- W2Ca2N5 (C2/m): DFT-r2SCAN modulus of rigidity (G) 53.2 GPa, Young's modulus 141 GPa, Poisson ratio (ν) 0.32, density ρ 6.58 g/cm³, bulk modulus (K) 128 GPa, universal anisotropy 0.62
- CuAg2SbTe4 (I-42m): r²SCAN+rVV10 modulus of rigidity (G) 12.1 GPa, Young's modulus 33.6 GPa, Poisson ratio (ν) 0.39, density ρ 6.16 g/cm³, bulk modulus (K) 49.3 GPa, universal anisotropy 0.77
- tetraphosphorus hexasulfide (P21/c): r²SCAN+rVV10 modulus of rigidity (G) 8 GPa, Young's modulus 20 GPa
- CdZn2Te3 (Cc): r²SCAN+rVV10 modulus of rigidity (G) 20 GPa, Young's modulus 54 GPa
- IrNi3 (I4/mmm): DFT-r2SCAN modulus of rigidity (G) 109 GPa, Young's modulus 285 GPa, Poisson ratio (ν) 0.30, density ρ 13.2 g/cm³, bulk modulus (K) 243 GPa, universal anisotropy 0.90
- Heusler InAu2Sc: DFT-r2SCAN modulus of rigidity (G) 25.3 GPa, Young's modulus 71 GPa
- Zr2GeSiTe2 (P-4m2): r²SCAN+rVV10 modulus of rigidity (G) 43.4 GPa, Young's modulus 102 GPa, Poisson ratio (ν) 0.17, density ρ 6.60 g/cm³, bulk modulus (K) 35.0 GPa, universal anisotropy 3.8
- CrB-type strontium monogermanide: DFT-r2SCAN modulus of rigidity (G) 30.9 GPa, Young's modulus 74.5 GPa, Poisson ratio (ν) 0.21, density ρ 4.62 g/cm³, bulk modulus (K) 42.0 GPa, universal anisotropy 0.20